r²SCAN gives monoclinic K2ClF6 (C2/m, No. 12) a field gradient Vzz (K) of 1.31 ×10²¹ V/m², a field gradient's asymmetry (K) of 0.34, a quadrupole coupling size (K) of 1.91 MHz, a highest NQR line (K) of 0.972 MHz, a field gradient Vzz (Cl) of -52.7 ×10²¹ V/m² and a field gradient's asymmetry (Cl) of 0.01. r²SCAN gives cubic SrAg3Ti4O12 (Im-3, No. 204) a distance to the next valence band of its spin of 0.00 eV. r²SCAN predicts that monoclinic ScSbO3 (C2/c, No. 15) has a r2SCAN gap without the coupling of 3.39 eV. r2SCAN+rVV10 gives In(101) on SrF2(110) (fluorite structure) (remark: this method failed a lab check: a work of adhesion's change between two substrates) a work of separation of 0.40 J/m², a work of adhesion (at most twice the metal's surface energy) of 0.40 J/m² and a contact angle of 103 degrees. HSE06 predicts that P_{N} in tetragonal BeCN2 (I-42d, No. 122) has a transition level above valence band (0/-2) of 3.99 eV and a transition level below conduction band (0/-2) of 1.82 eV. r²SCAN gives rhombohedral KCdAsO4 (R-3, No. 148) an elastic constant (C15) of 0.2 GPa. r²SCAN predicts that triclinic Cu3ZnW4O16 (P1, No. 1) has a sizes of spin moments (with spin-orbit coupling, Cu) of 0.68 μB. r2SCAN+rVV10 gives monoclinic HfSe2S (P2_1/m, No. 11) a hole mass (along b) of 0.42 m_e, a hole mass (along a) of 2.9 m_e and a hole mass (normal to the ab plane) of 13 m_e.